At the r²SCAN level, indium tin oxide (In2SnO5) [Pnma] shows an elastic stiffness constant C11 of 262 GPa, an elastic stiffness constant C12 of 163 GPa, an elastic stiffness constant C13 of 111 GPa, an elastic stiffness constant C22 of 287 GPa, an elastic stiffness constant C23 of 140 GPa and an elastic stiffness constant C33 of 245 GPa.
At the r²SCAN level, calcium palladium antimonide (Ca2Pd6Sb) [C2/m] shows an elastic stiffness constant C44 of 17.2 GPa, an elastic stiffness constant C55 of 40.5 GPa, an elastic stiffness constant C66 of 36.4 GPa, an elastic stiffness constant C15 of 2.3 GPa, an elastic stiffness constant C25 of -3.2 GPa and an elastic stiffness constant C35 of 5.0 GPa.